First-principles data

crystal, space group, theory, ΔE(VB1–VB2) [eV]
orthorhombic C11H10Cl2N2O9, P21212, r2SCAN+rVV10, 0.00
monoclinic TaVRu2Sb2, Pm, r2SCAN, 0.00
orthorhombic Ca3MoN4, Pmn21, r2SCAN, 0.00
monoclinic C5H5CoN2S2, P21/c, r2SCAN+rVV10, 0.00
triclinic C18H14FNO2, P-1, r2SCAN+rVV10, 0.20
Rb3InBr6, P21/c, r2SCAN+rVV10, 0.00
tetragonal Fr2SeBr4Cl2, I4/mmm, r2SCAN+rVV10, 0.29
monoclinic Cs2PbSn2S4, C2/m, r2SCAN+rVV10, 0.84